First-principles data

According to DFT (r2SCAN), Ga4CrV4 (I4/mmm, #139) has a cell volume (18 atoms) of 251.3 Å³ and a volume per atom of 13.96 Å³.